Calculated properties

r2SCAN+U predicts that Rb2FeSbF6 [I4/mmm] has a distance to the next valence band of its spin of 0.07 eV.
DFT-r2SCAN gives Li12PuN6 [R-3] a distance to the next valence band of its spin of 0.64 eV.